First-principles data

## stannite Cu$_{2}$ZnSiTe$_{4}$ (I-42m, No. 121)
HSE06 with spin–orbit coupling results
undoped electrical conductivity over relaxation time at 600 K: 0.0011 ×10¹⁸ per Ω m s
undoped electrical conductivity over relaxation time at 900 K: 0.033 ×10¹⁸ per Ω m s

## Sr2Pt2In3Sn (Cm)
r²SCAN results
absorption cross section per unit volume of a small sphere in water from 400 to 700 nm: 19 μm²/μm³
absorption cross section per unit volume of a small sphere in water from 700 to 1350 nm: 6.5 μm²/μm³

## MgI$_{2}$/arsenene vdW heterojunction
r2SCAN+rVV10 with HSE06 band edges results
remark: this method failed a lab check: barrier for holes
valence band lineup (arsenene measured from MgI$_{2}$): 1.12 eV

## hexagonal Ga$_{2}$S$_{3}$, selenium incorporated on the gallium sublattice (site 1 of 2), 1-in-12 replacement
HSE results
a-axis lattice constant: 6.575 angstrom
c: 18.51 angstrom
average of the 4 shortest interatomic distances from the doping site: 2.616 angstrom
relative change in volume per atom: 3.026 %

## orthorhombic perovskite SrZrO$_{3}$ (Pnma, No. 62), chromium incorporated on the zirconium sublattice, optimal growth conditions for forming the defect
r2SCAN with HSE06 band edges results
formation energy (charge +2, Fermi level at VBM): -2.33 eV
formation energy (charge +1, Fermi level at VBM): -1.00 eV
formation energy (charge 0, Fermi level at VBM): 0.67 eV
formation energy (charge -1, Fermi level at VBM): 2.88 eV

## BaTl$_{2}$O$_{4}$ (Cmcm, No. 63), under uniaxial strain of +1% in the [001] direction
GGA-PBEsol results
DOS within ~0.4 eV of E$_{F}$: 0.244 states/eV per atom
energy difference ΔE with respect to the unstrained lattice: 0.430 meV atom⁻¹
applied uniaxial stress (σ > 0 for tension): 0.930 GPa

## Mg$_{4}$Ag$_{2}$Au$_{4}$InPb (P2/m, No. 10)
r2SCAN+rVV10+SOC results
DOS within ~0.4 eV of E$_{F}$: 0.277 states/eV per atom

## BiGa$_{2}$AlSe$_{6}$ (C2/c, No. 15)
r2SCAN+rVV10 results
cell volume per atom: 28.5 A^3/atom

## GeTe$_{2}$ (I-42d, No. 122), neutral germanium monovacancy
r2SCAN+rVV10 results
vacancy-induced change in total magnetic moment: 0.00 μB

## In$_{2}$P$_{2}$O$_{7}$ (P2$_{1}$/c, No. 14)
r²SCAN results
E$_{hull}$: 40 meV atom⁻¹
cohesive energy E$_{c}$: 4.99 eV atom⁻¹
ρ$_{calc}$: 4.15 g/cc

## Ba6Sn2NS (Fm-3m)
r2SCAN+rVV10 results
N(E$_{F}$) with SOC: 0.74 per eV per atom

## Y$_{2}$Mo$_{4}$O$_{15}$ (P2$_{1}$/c, No. 14), electrons
HSE06 with spin–orbit coupling results
Seebeck coefficient at 900 K and a carrier concentration of 1e+18 cm⁻³: -740 μV K⁻¹
Seebeck coefficient at 900 K and a carrier concentration of 1e+19 cm⁻³: -542 μV K⁻¹
Seebeck coefficient at 900 K and a carrier concentration of 1e+20 cm⁻³: -344 μV K⁻¹
Seebeck coefficient at 900 K and a carrier concentration of 1e+21 cm⁻³: -148 μV K⁻¹

## Mn$_{6}$OF$_{11}$ (C2, No. 5)
r2SCAN+U results
number of electrons in occupied 3d states per Mn atom: 5.1
barycentre of the filled part of the Mn 3d band referenced to the valence band edge E$_{v}$: -2.83 eV
number of electrons in occupied 2p states per O atom: 5.1
barycentre of the filled part of the O 2p band referenced to the valence band edge E$_{v}$: -3.30 eV
number of electrons in occupied 2p states per F atom: 5.7
barycentre of the filled part of the F 2p band referenced to the valence band edge E$_{v}$: -5.37 eV

## Bi$_{2}$Mg$_{4}$O$_{9}$ (P-3c1, No. 165), gadolinium incorporated on the bismuth sublattice
r2SCAN with HSE06 band edges results
remark: further charges may be stable
emission linewidth at 300 K for hole capture by the -1 charge state: 0.38 eV

## NbPtSi contact on 4H-SiC(000-1)
r2SCAN with HSE06 band edges results
remark: this method failed its lab check
Φ$_{Bn}$: 1.05 eV
Φ$_{Bp}$: 2.08 eV

## MgCN$_{2}$ (Pnma, No. 62)
HSE results
computed E$_{g}$ (direct): 5.73 eV

## Ta$_{0.74}$Si$_{0.26}$O$_{2.37}$ glass
r2SCAN+rVV10 results
remark: a learned potential made the glass
mean Born effective charge of oxygen: -2.25 e
mean Born effective charge of silicon: 3.88 e
mean Born effective charge of tantalum: 5.85 e

## Pb2TiS4 (Pbam), (001) surface
r2SCAN+rVV10 results
surface energy σ: 0.41 J/m²

## Ca$_{3}$LaSn$_{12}$ (P4/mmm, No. 123)
r²SCAN results
rigidity modulus: 27.3 GPa
Young's modulus (Y): 69.7 GPa
Poisson coefficient: 0.28
ρ$_{calc}$: 6.51 g/cc
bulk modulus of elasticity: 51.9 GPa
universal anisotropy index A^U: 0.15

## La$_{2}$ZnSnO$_{6}$ (R-3, No. 148)
r²SCAN results
principal EFG component V$_{zz}$ at the La site: 15.6 ×10²¹ V/m²
La quadrupolar asymmetry parameter η$_{Q}$: 0.00
magnitude of e²qQ/h at the La site: 77.5 MHz
maximum lanthanum nuclear quadrupole resonance (NQR) frequency: 16.6 MHz
principal EFG component V$_{zz}$ at the Zn site: 1.38 ×10²¹ V/m²
Zn quadrupolar asymmetry parameter η$_{Q}$: 0.00

## NaGaS$_{3}$ (P2$_{1}$, No. 4)
r2SCAN shifted to the HSE06 gap results
absorption threshold for vertical transitions at α = 1 μm⁻¹: 3.29 eV
computed absorption onset relative to the band gap: 0.34 eV
absorption threshold for vertical transitions at α = 10 μm⁻¹: 3.53 eV
absorption coefficient at 589 nm from direct transitions: 0.00 per μm
ideal solar cell efficiency for a 0.5 μm thick absorber with direct absorption only: 2.0 %

## Hg2As3P (P212121), temperature: 600, bands: hse06, carriers: holes, doping: 19
perturbation theory (r2SCAN) results
electronic contribution to the dielectric constant as entered in AMSET: 14.8

## MnPa$_{4}$O$_{10}$ (I4/m, No. 87)
r2SCAN+U results
remark: without scattering by electrons or spins; metallic, and in good metals electrons carry most of the heat; the lattice part leaves out scattering by electrons, so may be too high
r2SCAN+U phonon thermal conductivity in the a direction at 300 K from Boltzmann transport theory: 4.88 W m⁻¹ K⁻¹
lattice thermal conductivity along the b axis at 300 K (BTE, r2SCAN+U): 4.88 W m⁻¹ K⁻¹
c-axis lattice thermal conductivity at 300 K from the Boltzmann transport equation with r2SCAN+U: 5.46 W m⁻¹ K⁻¹
lattice thermal conductivity along the most conductive direction at 300 K (BTE, r2SCAN+U): 5.46 W m⁻¹ K⁻¹
average κ$_{L}$ at 300 K without isotope scattering (r2SCAN+U, phonon BTE): 5.08 W m⁻¹ K⁻¹

## Ta(111)/In$_{4}$Sn$_{3}$O$_{12}$(001) stack
r2SCAN+rVV10 results
shortest distance across the interface: 1.96 angstrom
interface dipole: -0.993 eV

## a-Ta$_{0.9}$Sm$_{0.1}$O$_{2.4}$ gate dielectric on WS$_{2}$ monolayer
r2SCAN with hybrid band edges results
remark: a learned potential made the glass; this method failed its lab check; 4f levels left out
conduction band lineup (Ta$_{0.9}$Sm$_{0.1}$O$_{2.4}$ measured from WS$_{2}$): 0.81 eV
valence band lineup (WS$_{2}$ measured from Ta$_{0.9}$Sm$_{0.1}$O$_{2.4}$): 2.774 eV

## PI3 (P63)
diffusion Monte Carlo on cohesion (with LDA's fixed nodes, against r2SCAN) results
change in cohesive energy on going from DFT to diffusion QMC: -0.04 eV atom⁻¹

## Ca$_{2}$Cu$_{3}$Ga (Cm, No. 8)
GGA-PBEsol results
frequency of the lowest Γ-point optical mode (negative values denote imaginary frequencies): 101.3 cm⁻¹
total EPC strength λ: 0.367
mean free path of electrons at 300 K: 5.329 nm

## Hf$_{2}$TiS$_{6}$ (C2/m, No. 12), aluminum incorporated on the titanium sublattice, optimal growth conditions for forming the defect
r2SCAN+rVV10 with HSE06 band edges results
E$_{form}$ (E$_{F}$ at midgap): 0.60 eV

## RuCo$_{2}$Ni (Cm, No. 8), sheared by +1.5% between the [100] and [010] axes
GGA-PBEsol results
DOS within ~0.2 eV of E$_{F}$: 1.466 states/eV per atom
⟨v$_{F}$⟩: 2.411 10⁵ m/s
spin polarization ratio near the Fermi energy: -7.32 %
largest local magnetic moment (spin contribution): 1.276 μB
energy difference ΔE with respect to the unstrained lattice: 0.815 meV atom⁻¹
shear stress: 1.575 GPa

## Ti$_{4}$CoSn (P4/mcc, No. 124)
r²SCAN results
Bader partial charge averaged over Ti sites: 0.88 e
Bader partial charge averaged over Co sites: -2.13 e
Bader partial charge averaged over Sn sites: -1.38 e

## La$_{3}$S$_{4}$ (I-43d, No. 220)
r²SCAN results
La 5d partial density of states at the Fermi level per eV per La atom: 1.43
La 4f partial density of states at the Fermi level per eV per La atom: 0.47
S 3p partial density of states at the Fermi level per eV per S atom: 0.11

## Sr$_{2}$GaSbSe$_{5}$ (Cmc2$_{1}$, No. 36), T/K = 600
r2SCAN+rVV10 results
lattice thermal conductivity κ$_{L}$: 0.68 W m⁻¹ K⁻¹
phonon thermal conductivity of the isotopically pure crystal: 0.68 W m⁻¹ K⁻¹
lattice thermal conductivity at a crystallite size of 100 nm: 0.63 W m⁻¹ K⁻¹
lattice component of thermal diffusivity: 0.44 mm²/s
C$_{V}$/V: 1.53 MJ/(m³ K)
heat-capacity-weighted anharmonic linewidth-to-frequency ratio in percent: 7.5